DFT results

When AgNa2AsS4 (#82) is calculated with DFT (PBEsol) (remark: doubtful), the mean clamped-ion dielectric constant is 6.001 and the directionally averaged long-wavelength refractive index is 2.450.

We ran DFT (PBEsol) on CdMg3Te2S2 (#35) and found that its mean clamped-ion dielectric constant is 5.614 and its directionally averaged long-wavelength refractive index is 2.369.

We ran DFT (PBEsol) on Ga2CdSiO6 (#146) and found that its mean clamped-ion dielectric constant is 4.366, its directionally averaged long-wavelength refractive index is 2.090 and its extraordinary minus ordinary refractive index is -0.020.

When K2Se (#43) is calculated with r2SCAN meta-GGA, the mean clamped-ion dielectric constant is 3.302 and the directionally averaged long-wavelength refractive index is 1.817.

When Ca4SrO5 (#12) (biaxial ε_∥ = +1.6%, (001) plane) is calculated with r²SCAN+D4, the mean clamped-ion dielectric constant is 3.518 and the directionally averaged long-wavelength refractive index is 1.876.

We ran r2SCAN meta-GGA on K3RbGe2As4 (Cm) (-2% uniaxial strain along [100]) (remark: doubtful) and found that its mean clamped-ion dielectric constant is 6.061 and its directionally averaged long-wavelength refractive index is 2.462.

We ran DFT (PBEsol) on Cd2Be2Se3Te (#6) (remark: doubtful) and found that its mean clamped-ion dielectric constant is 7.595 and its directionally averaged long-wavelength refractive index is 2.756.

We ran r2SCAN meta-GGA on In3AlMg2Se8 (#166) and found that its mean clamped-ion dielectric constant is 6.708 and its directionally averaged long-wavelength refractive index is 2.590.